formula, symmetry, functional, E_f [eV/atom]
Sc4VCr7B8C4, Amm2, r²SCAN, -0.5
MgAg4Sn, F-43m, MACE-MPA-0 (machine-learned potential), 0.0